Simulation summary

Calculations on rhombohedral Ru-Ni compound RuNi (R3̄m, no. 166) with PBE yield a volume of the unit cell (hexagonal axes, 6 atoms) of 74.98 Å³.

With PET-OMat-S (machine-learned potential), we obtain for orthorhombic SnSiO₄ (Pmn2₁, no. 31) a cell volume V of 122.8 Å³ and a number of formula units Z of 2.

Calculations on tetragonal Li₂ZnGeSe₄ (I4̄, no. 82) with r²SCAN yield a unit cell volume of 373.8 Å³ and a number of atoms in the cell of 16.

With r²SCAN, we obtain for monoclinic W-Nb-Mo compound WNbMo₂ (P2/m, no. 10) a cell volume V (4 atoms) of 64.82 Å³ and a volume per atom of 16.21 Å³.

With r²SCAN, we obtain for hcp Dy (P63/mmc) a cell volume V (2 atoms) of 64.58 Å³.

With HSE06+D3(BJ), we obtain for monoclinic Y₂ScH₃I₆ (Cm, no. 8) a conventional cell volume of 576.1 Å³ and a number of formula units Z of 2.

With r²SCAN, we obtain for hexagonal Pr-Sc-Bi compound Pr₃ScBi₅ (P6₃/mcm, no. 193) a unit cell volume of 544.1 Å³ and a number of atoms in the cell of 18.

With LDA, we obtain for defect chalcopyrite manganese gallium selenide a unit-cell volume of 327.8 Å³ and a number of atoms in the cell of 14.

With PBE, we obtain for B2 GdMg a unit-cell volume of 56.40 Å³ and a number of atoms in the cell of 2.

Calculations on Heusler ScPd₂In (Fm3̄m, no. 225) with r²SCAN yield a volume of the conventional unit cell of 278.6 Å³ and a number of formula units Z of 4.

Calculations on rhombohedral Ca₆MoWO₁₂ (calcium molybdenum tungsten oxide) (R3̄, no. 148) with PBEsol yield a unit cell volume (hexagonal axes) of 823.2 Å³ and a number of atoms in the cell of 60.

Calculations on cubic CsK₃Cl₄ (cesium potassium chloride) (Pm3̄m, no. 221) with PET-OMAD-S (machine-learned potential) yield a volume of the unit cell (8 atoms) of 271.0 Å³.